DFT results

When tetragonal ZrMn2P2 (I4/mmm) is calculated with PBEsol+DMFT, the Sommerfeld coefficient γ is 13.395 mJ/(mol K²).